At the r2SCAN level, MgBeSi2As4 in I-4 (remark: signs depend on the cell's orientation) shows a purely electronic Pockels coefficient r63 of 2.24 pm/V, a purely electronic Pockels coefficient r41 of 2.14 pm/V, a purely electronic Pockels coefficient r13 of -0.46 pm/V and a purely electronic Pockels coefficient r51 of -0.44 pm/V.
According to r2SCAN, AlPt$_2$Zr$_2$Sb in I-42d (remark: signs depend on the cell's orientation) has a purely electronic Pockels coefficient r41 of -0.67 pm/V and a purely electronic Pockels coefficient r63 of -0.68 pm/V.
According to r2SCAN, CdLi$_2$SiO$_4$ in Pmn2$_1$ (remark: signs depend on the cell's orientation) has a purely electronic Pockels coefficient r33 of 0.18 pm/V, a purely electronic Pockels coefficient r23 of -0.16 pm/V, a purely electronic Pockels coefficient r13 of 0.16 pm/V, a purely electronic Pockels coefficient r42 of -0.15 pm/V and a purely electronic Pockels coefficient r51 of 0.16 pm/V.
According to r²SCAN and r²SCAN+rVV10, PS$_3$F in Pc (remark: signs depend on the cell's orientation) has a purely electronic Pockels coefficient r11 of -9.12 pm/V, a purely electronic Pockels coefficient r21 of 0.83 pm/V, a purely electronic Pockels coefficient r42 of -0.44 pm/V, a purely electronic Pockels coefficient r33 of -0.71 pm/V, a purely electronic Pockels coefficient r51 of -0.32 pm/V and a purely electronic Pockels coefficient r62 of 0.78 pm/V.